Computed values

Mo3ScK3O12 [Pca2_1, orthorhombic] was studied in DFT (r2SCAN), where its K 3p orbital occupancy per atom equals 6.0, its barycentre of the filled part of the K 3p band referenced to the valence band edge Ev equals -10.70 eV, its Sc 3d orbital occupancy per atom equals 1.1, its barycentre of the filled part of the Sc 3d band referenced to the valence band edge Ev equals -2.44 eV, its Mo 4d orbital occupancy per atom equals 3.4 and its barycentre of the filled part of the Mo 4d band referenced to the valence band edge Ev equals -3.26 eV.
Sn4InZn3Sr2 [P-4m2, tetragonal] was studied in DFT (r2SCAN), where its Zn 3d orbital occupancy per atom equals 10, its band center ε_3d − EF of occupied Zn states equals -7.89 eV, its In 5s orbital occupancy per atom equals 1.2, its band center ε_5s − EF of occupied In states equals -6.38 eV, its In 5p orbital occupancy per atom equals 2.3 and its band center ε_5p − EF of occupied In states equals -4.24 eV.
RbTlCeF6 [P42nm] was studied in DFT (r2SCAN), where its Rb 4p orbital occupancy per atom equals 6.0, its barycentre of the filled part of the Rb 4p band referenced to the valence band edge Ev equals -7.63 eV, its Tl 6s orbital occupancy per atom equals 1.9, its barycentre of the filled part of the Tl 6s band referenced to the valence band edge Ev equals -1.38 eV, its Tl 6p orbital occupancy per atom equals 0.3 and its barycentre of the filled part of the Tl 6p band referenced to the valence band edge Ev equals -2.55 eV.
Mo2P3O12 [P-1, triclinic] was studied in r2SCAN+U, where its Mo 4d orbital occupancy per atom equals 3.6, its barycentre of the filled part of the Mo 4d band referenced to the valence band edge Ev equals -4.42 eV, its P 3p orbital occupancy per atom equals 1.0, its barycentre of the filled part of the P 3p band referenced to the valence band edge Ev equals -6.28 eV, its O 2p orbital occupancy per atom equals 5.0 and its barycentre of the filled part of the O 2p band referenced to the valence band edge Ev equals -4.09 eV.
Within DFT (r2SCAN), AuV2Ti [Ama2, orthorhombic] is found to have a Ti 3d orbital occupancy per atom of 3.0, a band center ε_3d − EF of occupied Ti states of -1.60 eV, a V 3d orbital occupancy per atom of 4.0, a band center ε_3d − EF of occupied V states of -1.35 eV, an Au 5d orbital occupancy per atom of 9.4 and a band center ε_5d − EF of occupied Au states of -5.79 eV.
Within r2SCAN+rVV10, BiRbCl14 [P1, triclinic] is found to have a Rb 4p orbital occupancy per atom of 6.0, a barycentre of the filled part of the Rb 4p band referenced to the valence band edge Ev of -9.09 eV, a Bi 6s orbital occupancy per atom of 1.9, a barycentre of the filled part of the Bi 6s band referenced to the valence band edge Ev of -8.99 eV, a Bi 6p orbital occupancy per atom of 1.9 and a Cl 3p orbital occupancy per atom of 5.1.
C10H9BrN4S [P-1, triclinic] was studied in r2SCAN+rVV10, where its S 3p orbital occupancy per atom equals 4.4, its barycentre of the filled part of the S 3p band referenced to the valence band edge Ev equals -1.51 eV, its Br 4p orbital occupancy per atom equals 5.0 and its barycentre of the filled part of the Br 4p band referenced to the valence band edge Ev equals -2.63 eV.
Within DFT (r2SCAN), Os7Lu4Ge6 [Im-3m, cubic] is found to have a Ge 4s orbital occupancy per atom of 1.3, a band center ε_4s − EF of occupied Ge states of -9.24 eV, a Ge 4p orbital occupancy per atom of 2.9 and a band center ε_4p − EF of occupied Ge states of -3.58 eV.